Formula; Space group; Functional; Result
M-NbGdO4; -; SevenNet-0 (machine-learned potential); unit-cell volume (Z = 4) 315.1 Å³
Nb2TaP3; Fdd2, no. 43; BLYP; unit-cell volume (Z = 8) 804.7 Å³
MgCd5Te6; P3m1; SevenNet-0 (machine-learned potential); "unit-cell volume 433.0 Å³; number of atoms in the cell 12"
Sr6Te5Se; C2/m, no. 12; HSE06; unit-cell volume (Z = 2) 873.6 Å³
HgZnSeTe; R3m; mBEEF; "unit-cell volume (hexagonal axes) 348.3 Å³; number of formula units Z 3"
W2TiTa; P4/mmm, no. 123; PBE; unit-cell volume (4 atoms) 66.41 Å³
Be2SnGeBi2As2; C2; SG4; "unit-cell volume 391.7 Å³; number of formula units Z 2"
zinc-blende BeSe; -; LDA; unit-cell volume (8 atoms) 132.2 Å³